Calculations on NbWSTe3 (P3m1) with r2SCAN+rVV10 yield a unit cell volume of 146.2 Å³ and a number of formula units Z of 1.
Calculations on Cs4PI (R-3m) with PET-OMat-S (machine-learned potential) yield a unit cell volume (hexagonal axes, 18 atoms) of 1062 Å³ and a volume per atom of 58.99 Å³.
With HISS, we obtain for Al4BNP4 (R3m, rhombohedral) a unit cell volume (hexagonal axes) of 489.2 Å³ and a number of atoms in the cell of 30.
With PET-OMAD-S (machine-learned potential), we obtain for Zr4Pt4SiGe3 (Pm, monoclinic) a unit cell volume of 199.1 Å³ and a number of formula units Z of 1.
With PBEsol, we obtain for rhodium(III) oxide hydroxide (RhO(OH)) (Pmn21, orthorhombic) a unit cell volume of 64.64 Å³ and a number of atoms in the cell of 8.
Calculations on Ti2Au3 (Cmcm) with PBEsol yield a unit cell volume of 328.5 Å³ and a number of formula units Z of 4.
Calculations on Mo3O5 (P-1, triclinic) with r2SCAN+U yield a unit cell volume of 761.0 Å³, a number of formula units Z of 8 and a volume per atom of 11.89 Å³.
With MACE-MPA-0 (machine-learned potential), we obtain for strontium dioxide (SrO2) (Immm, orthorhombic) a unit cell volume (Z = 2) of 94.16 Å³ and a volume per atom of 15.69 Å³.
With r2SCAN, we obtain for dititanium trioxide (Ti2O3) (Ia-3, cubic) a unit cell volume of 856.7 Å³ and a number of atoms in the cell of 80.
Calculations on Ba4PdTaO8 (Cmmm, orthorhombic) with r2SCAN yield a unit cell volume of 451.1 Å³ and a number of atoms in the cell of 28.
Calculations on antiperovskite Co3GaN with PBEsol yield a unit cell volume of 50.50 Å³ and a number of formula units Z of 1.
Calculations on InGa3As4 (P-43m) with r2SCAN+rVV10 yield a unit cell volume of 190.8 Å³ and a number of formula units Z of 1.